ordered W0.25Mo0.75S2 (space group P-6m2), +1.12% shear, axes [1-100] and [0001] by HISS → calculated E_g^dir 1.931 eV
ordered ZrS1.25Se0.75 (space group Cm) by rVV10 → calculated E_g^dir 0.546 eV
C2H6Cl5SeTa (space group Cmc21) by revM11 → calculated E_g^dir 8.623 eV
Mg2Zn3S2Te3 (space group R3m) by DFT-HSE06 → calculated E_g^dir 1.627 eV
AgIBr2 (space group C2/m) by DFT (LDA) → calculated E_g^dir 0.215 eV
iodine monofluoride (IF) (space group P2_1/c) by rVV10 → calculated E_g^dir 1.295 eV
Li3YSc2S3Te3 (space group P31m), +1.6% biaxial strain in the (10-10) plane, other dimensions held by DFT-HSE06 → calculated E_g^dir 2.445 eV, elastic strain energy 3.907 meV/atom, direction-averaged in-plane stress σ_ip (positive for tension) 1.536 GPa
Na2BiInS4 (space group P2/m), using the Na2BiInSe4 cell parameters by HSE12s → calculated E_g^dir 2.573 eV
tetragonal perovskite lead titanate, +2% isotropic strain within the (110) plane by DFT (LDA) (remark: doubtful: it relaxed to a cell whose proportions differ from the given one's by over 8%) → calculated E_g^dir 2.034 eV
K2CdZrO4 (space group I-4), using the K2CdTiO4 cell parameters by GW (G₀W₀@HSE06) → calculated E_g^dir 5.594 eV
K4Cu4SeS3 (space group Imm2), +2.4% biaxial strain in the (010) plane, other dimensions held by DFT-HSE06 → calculated E_g^dir 1.398 eV, elastic strain energy 10.53 meV/atom, direction-averaged in-plane stress σ_ip (positive for tension) 2.925 GPa
InGaMgO4 (space group R3m), +0.8% biaxial strain in the (0001) plane by PBEsol0 → calculated E_g^dir 4.401 eV
Na2PbGeCl6 (space group R3) by evGW@r²SCAN → calculated E_g^dir 6.541 eV
bismuth sulfide (Bi2S3) (space group R-3c), (0001) slab, 6.2 Å thick film by HSE12 → calculated E_g^dir 1.913 eV; vs experimental value: Bi2S3 (Pnma): smallest direct gap = 1.7 eV (electrodeposited film)
ordered Ga0.2Al0.8P0.2Sb0.8 (space group R3m), +3% isotropic strain within the (0001) plane by HSEsol → calculated E_g^dir 0.608 eV
ordered Ge0.25Si0.75 (space group Pmmn) by TASK → calculated E_g^dir 1.215 eV
calcium oxide (CaO) by DD-RSH-CAM → calculated E_g^dir 7.608 eV; vs experimental value: smallest direct gap = 6.88 eV (NaCl type, single crystal, 2 K, direct gap at X point)
NaLiSeO4 (space group I-4) by DFT-HSE06 → calculated E_g^dir 6.394 eV
Ga3Al2PSb4 (space group R3m), (11-20) surface, 8.5 Å film by DFT-r2SCAN → calculated E_g^dir 1.334 eV
Ba3SrPd2O6 (space group C2) by DFT-HSE06 → calculated E_g^dir 1.914 eV
Pb3ZnS4 (space group P-43m) by DFT-HSE06 → calculated E_g^dir 1.917 eV, median optical transition energy 5.296 eV
germanane (germanium monohydride) (space group P-3m1) by TASK → calculated E_g^dir 1.815 eV
B6P5As (space group Cm), +1.12% shear, axes [001] and [010] by evGW@r²SCAN → calculated E_g^dir 2.168 eV
Mg2ZnSeTe2 (space group I-4m2) by DFT-HSE06 → calculated E_g^dir 2.441 eV, orientationally averaged effective hole mass (harmonic average) 0.402 m_0